When EuBiVO5 (space group P-1) is calculated with DFT-r2SCAN, the Eu 5d orbital occupancy per atom is 0.8, the band center ε_5d − EF of occupied Eu states is -5.72 eV, the Eu 4f orbital occupancy per atom is 6.8, the band center ε_4f − EF of occupied Eu states is -0.26 eV, the Bi 6s orbital occupancy per atom is 1.7 and the band center ε_6s − EF of occupied Bi states is -10.87 eV.
When Sr2Mg5Zn12 (space group R-3m) is calculated with DFT-r2SCAN, the Zn 3d orbital occupancy per atom is 10 and the band center ε_3d − EF of occupied Zn states is -7.44 eV.
We ran DFT-r2SCAN on SrCuScTe2S (space group Cmcm) and found that its Te 5p orbital occupancy per atom is 4.9, its occupied Te 5p band center relative to the valence band maximum is -2.65 eV, its S 3p orbital occupancy per atom is 5.1 and its occupied S 3p band center relative to the valence band maximum is -3.87 eV.
We ran DFT-r2SCAN on MoNi2Si3 (space group Pmc2_1) and found that its Mo 4d orbital occupancy per atom is 5.7, its band center ε_4d − EF of occupied Mo states is -2.82 eV, its Ni 3d orbital occupancy per atom is 8.9, its band center ε_3d − EF of occupied Ni states is -2.71 eV, its Si 3p orbital occupancy per atom is 2.8 and its band center ε_3p − EF of occupied Si states is -4.17 eV.
We ran DFT-r2SCAN on Cs3BiF6 (space group P21/c) and found that its F 2p orbital occupancy per atom is 5.7 and its occupied F 2p band center relative to the valence band maximum is -2.44 eV.
We ran DFT-r2SCAN on Ba4Cu (space group Pm-3m) and found that its Ba 5p orbital occupancy per atom is 6.0, its band center ε_5p − EF of occupied Ba states is -14.71 eV, its Cu 3d orbital occupancy per atom is 9.9 and its band center ε_3d − EF of occupied Cu states is -3.01 eV.
When BaMg2P2 (space group P-3m1) is calculated with r2SCAN+rVV10, the Ba 5p orbital occupancy per atom is 6.0, the occupied Ba 5p band center relative to the valence band maximum is -12.66 eV, the P 3p orbital occupancy per atom is 5.0 and the occupied P 3p band center relative to the valence band maximum is -1.47 eV.
We ran r2SCAN+rVV10 on BaSrAsBr (space group R3m) and found that its Br 4p orbital occupancy per atom is 5.8 and its occupied Br 4p band center relative to the valence band maximum is -4.30 eV.
When Mo2Ru5AlB2 (space group P4/mbm) is calculated with DFT-r2SCAN, the B 2p orbital occupancy per atom is 2.4 and the band center ε_2p − EF of occupied B states is -4.82 eV.
When Ba3Zn8Ga3 (space group C2/m) is calculated with DFT-r2SCAN, the Ba 5p orbital occupancy per atom is 6.0, the band center ε_5p − EF of occupied Ba states is -13.86 eV, the Zn 3d orbital occupancy per atom is 10, the band center ε_3d − EF of occupied Zn states is -7.54 eV, the Ga 4s orbital occupancy per atom is 1.6 and the band center ε_4s − EF of occupied Ga states is -5.83 eV.
When NdNi2B2C (space group I4/mmm) is calculated with DFT-r2SCAN, the Nd 5d orbital occupancy per atom is 2.1, the band center ε_5d − EF of occupied Nd states is -3.68 eV, the Ni 3d orbital occupancy per atom is 8.8, the band center ε_3d − EF of occupied Ni states is -2.38 eV, the B 2p orbital occupancy per atom is 2.6 and the band center ε_2p − EF of occupied B states is -4.70 eV.
We ran r2SCAN+rVV10 on C5H6N2 (space group P2_12_12_1) and found that its C 2p orbital occupancy per atom is 2.8, its occupied C 2p band center relative to the valence band maximum is -5.03 eV, its H 1s orbital occupancy per atom is 0.6, its occupied H 1s band center relative to the valence band maximum is -6.39 eV, its N 2p orbital occupancy per atom is 3.9 and its occupied N 2p band center relative to the valence band maximum is -4.45 eV.
We ran DFT-r2SCAN on Sr2Pt6AlP (space group R-3m) and found that its Pt 5d orbital occupancy per atom is 9.1, its band center ε_5d − EF of occupied Pt states is -3.18 eV, its Al 3p orbital occupancy per atom is 2.4, its band center ε_3p − EF of occupied Al states is -3.36 eV, its P 3p orbital occupancy per atom is 3.7 and its band center ε_3p − EF of occupied P states is -5.27 eV.
When Ag3Au2Ga3 (space group Cmcm) is calculated with DFT-r2SCAN, the Ga 4p orbital occupancy per atom is 2.3 and the band center ε_4p − EF of occupied Ga states is -3.96 eV.
We ran DFT-r2SCAN on CaY2Zr3N6 (space group C2/m) and found that its Y 4d orbital occupancy per atom is 1.6, its band center ε_4d − EF of occupied Y states is -3.83 eV, its Zr 4d orbital occupancy per atom is 2.2, its band center ε_4d − EF of occupied Zr states is -4.25 eV, its N 2p orbital occupancy per atom is 4.2 and its band center ε_2p − EF of occupied N states is -4.16 eV.
We ran r2SCAN+rVV10 on Rb3DyBi2S6 (space group C2/m) and found that its Rb 4p orbital occupancy per atom is 6.0, its occupied Rb 4p band center relative to the valence band maximum is -10.43 eV, its Dy 5d orbital occupancy per atom is 1.8, its Bi 6s orbital occupancy per atom is 2.0, its occupied Bi 6s band center relative to the valence band maximum is -9.50 eV and its Bi 6p orbital occupancy per atom is 2.1.
When LaAgAl3 (space group Cmcm) is calculated with DFT-r2SCAN, the Al 3p orbital occupancy per atom is 2.2 and the band center ε_3p − EF of occupied Al states is -2.96 eV.
When BaPdGe2 (space group Pmmn) is calculated with DFT-r2SCAN, the Ge 4p orbital occupancy per atom is 3.0 and the band center ε_4p − EF of occupied Ge states is -2.76 eV.
When Ta3Rh2Pt3 (space group Immm) is calculated with DFT-r2SCAN, the Ta 5d orbital occupancy per atom is 3.9, the band center ε_5d − EF of occupied Ta states is -2.95 eV, the Rh 4d orbital occupancy per atom is 8.2, the band center ε_4d − EF of occupied Rh states is -3.02 eV, the Pt 5d orbital occupancy per atom is 8.8 and the band center ε_5d − EF of occupied Pt states is -4.25 eV.
When TlYV2O8 (space group I-4m2) is calculated with DFT-r2SCAN, the Tl 6s orbital occupancy per atom is 0.7, the occupied Tl 6s band center relative to the valence band maximum is -5.63 eV, the Tl 6p orbital occupancy per atom is 0.6, the occupied Tl 6p band center relative to the valence band maximum is -3.43 eV, the Y 4d orbital occupancy per atom is 1.1 and the occupied Y 4d band center relative to the valence band maximum is -2.56 eV.
We ran DFT-r2SCAN on HfZrCo4B4 (space group P4/mmm) and found that its Hf 5d orbital occupancy per atom is 2.9, its band center ε_5d − EF of occupied Hf states is -3.54 eV, its Zr 4d orbital occupancy per atom is 2.9, its band center ε_4d − EF of occupied Zr states is -3.22 eV, its Co 3d orbital occupancy per atom is 7.8 and its band center ε_3d − EF of occupied Co states is -2.27 eV.
When CaNiH3BP2O10 (space group C2/c) is calculated with r2SCAN+U, the Ni 3d orbital occupancy per atom is 8.2, the occupied Ni 3d band center relative to the valence band maximum is -1.71 eV, the H 1s orbital occupancy per atom is 0.4, the occupied H 1s band center relative to the valence band maximum is -7.15 eV, the B 2p orbital occupancy per atom is 1.1 and the occupied B 2p band center relative to the valence band maximum is -6.50 eV.
When Ag3Mn3TiS8 (space group R-3m) is calculated with DFT-r2SCAN, the S 3p orbital occupancy per atom is 4.8 and the band center ε_3p − EF of occupied S states is -3.50 eV.
We ran DFT-r2SCAN on Fe3Ni2Rh3 (space group Immm) and found that its Fe 3d orbital occupancy per atom is 6.4, its band center ε_3d − EF of occupied Fe states is -3.94 eV, its Ni 3d orbital occupancy per atom is 8.8, its band center ε_3d − EF of occupied Ni states is -2.25 eV, its Rh 4d orbital occupancy per atom is 8.4 and its band center ε_4d − EF of occupied Rh states is -3.22 eV.
We ran r2SCAN+U on Sr3LaV4O12 (space group I4/m) and found that its O 2p orbital occupancy per atom is 5.0 and its band center ε_2p − EF of occupied O states is -4.53 eV.
We ran DFT-r2SCAN on ScNi3As2 (space group C2/m) and found that its As 4p orbital occupancy per atom is 3.9 and its band center ε_4p − EF of occupied As states is -4.97 eV.
When CsRbNaSb (space group P-3m1) is calculated with r2SCAN+rVV10, the Sb 5p orbital occupancy per atom is 4.7 and the occupied Sb 5p band center relative to the valence band maximum is -0.41 eV.
We ran DFT-r2SCAN on VMoNi4 (space group C2/m) and found that its V 3d orbital occupancy per atom is 3.9, its band center ε_3d − EF of occupied V states is -2.29 eV, its Mo 4d orbital occupancy per atom is 5.4, its band center ε_4d − EF of occupied Mo states is -3.15 eV, its Ni 3d orbital occupancy per atom is 8.8 and its band center ε_3d − EF of occupied Ni states is -2.25 eV.
We ran r2SCAN+U on Ba3U2NpO9 (space group P-3m1) and found that its Ba 5p orbital occupancy per atom is 5.9, its occupied Ba 5p band center relative to the valence band maximum is -14.95 eV, its U 6d orbital occupancy per atom is 1.5, its occupied U 6d band center relative to the valence band maximum is -5.74 eV, its U 5f orbital occupancy per atom is 2.8 and its occupied U 5f band center relative to the valence band maximum is -1.79 eV.
We ran DFT-r2SCAN on LaPdAl4 (space group Pmma) and found that its La 5d orbital occupancy per atom is 2.5, its band center ε_5d − EF of occupied La states is -2.40 eV, its La 4f orbital occupancy per atom is 0.2, its band center ε_4f − EF of occupied La states is -1.73 eV, its Pd 4d orbital occupancy per atom is 9.3 and its band center ε_4d − EF of occupied Pd states is -4.92 eV.
When K2CdSn (space group Cmcm) is calculated with DFT-r2SCAN, the K 3p orbital occupancy per atom is 6.0, the occupied K 3p band center relative to the valence band maximum is -15.34 eV, the Cd 4d orbital occupancy per atom is 10, the occupied Cd 4d band center relative to the valence band maximum is -9.03 eV, the Sn 5s orbital occupancy per atom is 1.7 and the occupied Sn 5s band center relative to the valence band maximum is -6.46 eV.
When Na2(HPO3F)2·5H2O (space group C2/c) is calculated with r2SCAN+rVV10, the H 1s orbital occupancy per atom is 0.4, the occupied H 1s band center relative to the valence band maximum is -5.95 eV, the P 3p orbital occupancy per atom is 1.1, the occupied P 3p band center relative to the valence band maximum is -4.84 eV, the O 2p orbital occupancy per atom is 5.0 and the occupied O 2p band center relative to the valence band maximum is -2.45 eV.